Calculated properties

Ba₄Pd (No. 139) by r2SCAN+rVV10 -> unit cell volume 531.1 Å³, number of atoms in the cell 10
Pt₂GeSi (No. 11) by GGA-PBEsol -> unit cell volume 124.7 Å³, number of atoms in the cell 8, volume per atom 15.59 Å³
C₂₀H₁₃Br₂As (No. 2) by r2SCAN+D3(BJ) -> volume of the unit cell 834.4 Å³, number of atoms in the cell 72, volume per atom 11.59 Å³
CuIn2SbSe2 (I-4m2) by MACE-MPA-0 (machine-learned potential) -> unit cell volume (Z = 2) 346.7 Å³
BaCa₂PN (No. 194) by r²SCAN -> conventional cell volume (Z = 6) 708.0 Å³
In3Ga2As2Sb3 (R3m) by r²SCAN -> cell volume V (hexagonal axes) 899.3 Å³, number of atoms in the cell 30, volume per atom 29.98 Å³
Mg₁₄NbGa (No. 38) by r²SCAN -> volume of the unit cell (Z = 2) 682.9 Å³
Rb₂NaUBr₆ (No. 14) by r2SCAN+U -> unit cell volume (Z = 2) 729.4 Å³